Computed values

crystal & space group & system & theory & volume [Å³/atom] \\
\hline
Al8MgY3 & R3m & - & r²SCAN & 19.8 \\
RbAgCeF6 & P312 & - & r²SCAN & 21.4 \\
AuIr2Sc4 & R-3m & - & MACE-MPA-0 (machine-learned potential) & 19.5 \\
RhCoV6 & Pm-3 & - & r²SCAN & 12.9 \\
ZnSiN2 & I-42d & +2.4% (001) biaxial strain & r²SCAN & 10.4 \\
Au2Lu & I4/mmm & - & r2SCAN+rVV10 & 19.4 \\
LaRe2B2 & I4/mmm & - & r²SCAN & 17.2 \\
Hg3Pb2Te5 & I-4m2 & - & r²SCAN & 40.4 \\